First-principles data

CaZrO<sub>3</sub>(010) (Pnma) on TiAl(110) (P4/mmm) | r2SCAN+rVV10 (remark: it rests on a soft mode; this method missed its lab check) | out-of-plane static dielectric constant of the film 47.4